At the r2SCAN level, B4 Rh1 Y1 (space group Pbam) shows a unit-cell volume of 244.6 Å³, a number of atoms in the cell of 24 and a volume per atom of 10.19 Å³.